Sc₂V (P6̄m2) by SevenNet-0 (machine-learned potential) -> unit cell volume (3 atoms) 61.01 Å³
Cd2(SO4)S (I-42d) by HSE06 hybrid DFT -> unit cell volume (Z = 4) 589.1 Å³
CsZnPO₄ (Pnma) by r2SCAN+rVV10 -> unit cell volume 456.7 Å³, number of formula units Z 4
AgAlSe2 (P-4m2) by r2SCAN meta-GGA -> unit cell volume 98.35 Å³, number of atoms in the cell 4
LiCaPrBONTe₂ (C2) by r2SCAN+rVV10 -> unit cell volume 689.9 Å³, number of formula units Z 4
ZrMnCoGe (F4̄3m) by MACE-MPA-0 (machine-learned potential) -> unit cell volume (16 atoms) 229.3 Å³, volume per atom 14.33 Å³
V₈CrW₃ (C2/m) by HSE12s -> unit cell volume 325.5 Å³, number of formula units Z 2
L12 YPt₃ (Pm3̄m) by r2SCAN meta-GGA -> unit cell volume 68.80 Å³, number of formula units Z 1
TaNiB₂ (Pnma) by r2SCAN meta-GGA -> unit cell volume (16 atoms) 151.5 Å³
K2HfH6 (P-62m) by DFT (PBEsol) -> unit cell volume 110.2 Å³, number of atoms in the cell 9
SbSeI (Pnma) by HSEsol -> unit cell volume (12 atoms) 375.2 Å³
hexagonal WC by BLYP -> unit cell volume 21.78 Å³, number of atoms in the cell 2
ZnIn₂GeO₆ (P6̄m2) by MACE-MPA-0 (machine-learned potential) -> unit cell volume (10 atoms) 125.0 Å³
Sr3B2S6 (C2/c) by r2SCAN meta-GGA -> unit cell volume 1031 Å³, number of formula units Z 4
BaSmAuTe3 (Cmcm) by r2SCAN+rVV10 -> unit cell volume 772.8 Å³, number of atoms in the cell 24
CeScS₃ (Cmcm) by r2SCAN meta-GGA -> unit cell volume (Z = 4) 436.8 Å³